Calculated properties

SrAuIn (P-6m2, No. 187)
functional: r2SCAN
theoretical energy gap: 0.0 eV

non-crystalline Si2N2O, Pt_{Si} center
functional: HSE06
remark: this method failed its lab check in oxides; a learned potential made the glass; the carrier often lies away from the defect
σ of ε(+1/0) − E_VBM over sites: 0.38 eV

cesium aluminate (Fd-3m, No. 227)
functional: r²SCAN0, of the electrons alone, at long wavelengths
n_max − n_min: 0.000
refractive index n: 1.709

Ag2NbV2S6 (P-1, No. 2)
functional: r2SCAN
mean Bader effective charge QB of Ag: 0.46 e
mean Bader effective charge QB of Nb: 1.99 e
mean Bader effective charge QB of V: 1.48 e
mean Bader effective charge QB of S: -0.98 e

Ti3Fe (Immm, No. 71)
functional: HSE06
cell volume per atom: 15 Å^3/atom

Au2Cu3NiSn2 (Amm2, No. 38)
functional: PBEsol
remark: without LO-TO splitting
top zone-centre optical mode: 213 cm-1

YCuAsO (P4/nmm, No. 129)
functional: r2SCAN
free-carrier plasma frequency: 3.56 eV
RMS Fermi velocity: 4.14 ×10⁵ m/s
ρ0λ product: 18.2 ×10⁻¹⁶ Ω m²
minimum plasma frequency: 1.47 eV
Drude plasma energy (maximum over directions): 4.23 eV
resistivity scaling figure of merit ρλ for the best axis: 13.2 ×10⁻¹⁶ Ω m²

C3H10BaNO9P3 (P-1)
functional: r²SCAN+rVV10
shear modulus: 18.0 GPa
Young's modulus of elasticity: 47.0 GPa
Poisson's coefficient ν: 0.31
density: 2.71 g/cc
bulk modulus: 37.9 GPa
universal anisotropy factor AU: 1.5